Within r2SCAN, Pt$_2$NiSn in P4/mmm, no. 123 is found to have an average net Bader charge per Pt atom of -0.65 e, an average net Bader charge per Ni atom of 0.22 e and an average net Bader charge per Sn atom of 1.08 e.
Within r2SCAN, Tl2Pt2O7 in Fd-3m is found to have a static relative permittivity of 15.7.
Within G0W0@r2SCAN, scheelite-type CaWO$_4$ (start: r²SCAN) is found to have a minimum direct band gap E$_g$ (G0W0 on r2SCAN) of 6.55 eV and a minimum direct gap minus fundamental gap from G0W0 on top of r2SCAN of 0.00 eV.
Within r2SCAN, YTeF in P4/nmm is found to have a splitting of the top two valence bands of 0.00 eV.
Within linear response in r2SCAN, VSi$_2$ in Ccce, no. 68 (spin-orbit: if heavy) is found to have a λ$_{ep}$ of 0.38.
Electron transport in K$_2$AlF$_5$ in P4/mmm, no. 123 was studied in r2SCAN + SOC, where its Seebeck coefficient at 900 K and a carrier concentration of 1e+18 cm⁻³ equals -580 uV/K, its Seebeck coefficient at 900 K and a carrier concentration of 1e+19 cm⁻³ equals -383 uV/K and its Seebeck coefficient at 900 K and a carrier concentration of 1e+20 cm⁻³ equals -194 uV/K.
Within r2SCAN, Co$_3$RuAl$_4$ in P4/mmm, no. 123 is found to have a CIELAB lightness of 76 and a colour parameter a* of -1.
Within r2SCAN, K3BiO3 in I-43m is found to have a static relative permittivity of 6.7.
The (0001) surface of CaAl2Ge2 in P-3m1 (ending in half a plane of Ca over Ge) was studied in r2SCAN, where its surface formation energy equals 1.01 J/m².
TlNpO3(TeO3) in P1 was studied in r2SCAN + SOC, where its VB spin splitting equals 210 meV and its CB spin splitting equals 30 meV.
PtSnS$_4$ in P2/m, no. 10 was studied in r2SCAN+rVV10 and r2SCAN, where its average energy of the polar longitudinal-optic modes equals 28 meV.
Within r2SCAN+rVV10, Ba$_4$NpS$_6$ in R$\bar{3}$c, no. 167 is found to have a shear modulus μ of 25.1 GPa, a Young's modulus (Y) of 63.8 GPa, a ν of 0.27, a density ρ of 5.00 g/cm³, a bulk modulus of 46.2 GPa and a universal anisotropic index of 0.25.
CuMnOSe in P4/nmm, no. 129 was studied in r2SCAN, where its NN Cu–O separation equals 1.92 Å and its NN Mn–Se separation equals 2.61 Å.
Within r2SCANh, RhVO$_4$ in Pnc2, no. 30 is found to have a V/N of 9.9 Å³/atom.
Within r2SCAN+rVV10, CdGaAlSe$_4$ in I$\bar{4}$, no. 82 is found to have a theoretical band gap E$_g$ of 2.19 eV.
Within r2SCAN, Ti$_2$WSi$_2$ in P4/mbm, no. 127 is found to have a real permittivity ε′ at 633 nm of 3.8 and an imaginary part of the dielectric function at 633 nm of 19.
BaDyIO6 in P312 was studied in r2SCAN, where its O-site V$_{zz}$ equals 14.1 ×10²¹ V/m², its electric field gradient asymmetry η at the oxygen nucleus equals 0.12, its absolute value of the nuclear quadrupole coupling constant of oxygen equals 8.73 MHz and its O NQR frequency ν$_{NQR}$ (highest line) equals 2.61 MHz.
Sn$_3$Te$_2$S in Immm, no. 71 was studied in r2SCAN+rVV10, where its elastic stiffness constant C$_{11}$ equals 93.2 GPa, its elastic stiffness constant C$_{12}$ equals 7.3 GPa, its elastic stiffness constant C$_{13}$ equals 54.6 GPa, its elastic stiffness constant C$_{22}$ equals 132 GPa, its elastic stiffness constant C$_{23}$ equals 4.4 GPa and its elastic stiffness constant C$_{33}$ equals 91.1 GPa.
The (10-10) surface of Ca2Mg3Ir in P63/mmc (15.3 Å film) was studied in HSE06, where its WF equals 2.91 eV.
Within r2SCAN, dolomite-type Mg$_{0.5}$Cd$_{0.5}$CO$_3$ in R$\bar{3}$, no. 148 is found to have a NN C–O separation of 1.28 Å, a NN Mg–O separation of 2.08 Å and a NN Cd–O separation of 2.32 Å.
CsAu$_3$Te$_2$ in P$\bar{3}$m1, no. 164 was studied in r2SCAN shifted to the HSE06 gap + SOC, where its refractive index for 589 nm light polarised normal to the c axis equals 3.01 and its refractive index for 589 nm light polarised parallel to the c-axis equals 3.08.
Within r2SCAN, CsCuF$_4$ in I4/mcm, no. 140 is found to have a slope of E$_g$ versus pressure of -34.1 meV/GPa, a theoretical volumetric deformation potential of the energy gap of 0.49 eV, a theoretical volume deformation potential of the minimum direct band gap of 0.18 eV and a bulk modulus of 14.4 GPa.
C14H12N4PbS2 in Pc was studied in r2SCAN+rVV10, where its hull distance equals 222 meV/atom, its E$_{coh}$ equals 4.99 eV per atom, its density ρ equals 2.16 g/cm³ and its energy of formation including the spin-orbit interaction equals 0.004 eV per atom.
BaMnSi in Cmcm was studied in r2SCAN+rVV10, where its maximum local spin magnetic moment μ$_{spin}$ within a sphere equals 3.65 Bohr magnetons.